compound	symmetry	method	entropy of lattice vibrations at 50 K [J/(mol K)]	entropy of lattice vibrations at 100 K [J/(mol K)]	entropy of lattice vibrations at 200 K [J/(mol K)]	entropy of lattice vibrations at 298 K [J/(mol K)]	entropy of lattice vibrations at 600 K [J/(mol K)]	entropy of lattice vibrations at 1000 K [J/(mol K)]	experiment
AlInN2	Pmc2_1	DFT-r2SCAN	3.6	14.8	40.0	64.0	120.4	168.4	-
HfRu2Si	Fm-3m	DFT-r2SCAN	6.0	28.8	76.4	111.6	178.0	228.4	-
SrCuSe2O6	C2/c	DFT-r2SCAN	25	76	166	237	386	507	-
Ba4FeTi2O10	Cmce	r2SCAN+U	37	121	275	400	663	870	-
CsPrHgSe3	Cmcm	r2SCAN+rVV10	60.0	132.0	225.0	282.6	385.8	462.0	-
Cs6OCl4	R-3c	r2SCAN+rVV10	129	270	442	549	738	878	-
orthorhombic MoCaO3	-	r2SCAN+U	3.5	20.0	60.5	96.5	172.5	233.5	standard entropy = 24.7 cal/(mol K) (298 K)
MgSe2	Pnnm	DFT-r2SCAN	12.0	36.0	75.6	102.9	153.3	191.1	-
Co2PtS4	Fd-3m	DFT-r2SCAN	12.6	44.1	115.5	172.9	285.6	373.1	-
In3Pt2	P-3m1	DFT-r2SCAN	36.0	93.0	169.5	217.5	303.5	367.0	-
CoCuF7	Imma	r2SCAN+U	17.1	55.8	136.8	203.4	342.9	453.6	-
NbSnScO6	P4_2nm	DFT-r2SCAN	7.2	32.4	98.1	158.4	292.5	401.4	-
Be2BaN2	I4/mcm	DFT-r2SCAN	7.5	25.0	57.0	84.5	151.5	209.5	-
D0a Ni3Nb	-	DFT-r2SCAN	5.6	29.2	78.8	114.4	181.2	231.6	-
AlGa2InO6	C2/c	DFT-r2SCAN	8	35	103	167	312	432	-
half-Heusler TiNiSn	F-43m	DFT-r2SCAN	5.4	23.4	60.0	86.4	136.5	174.3	-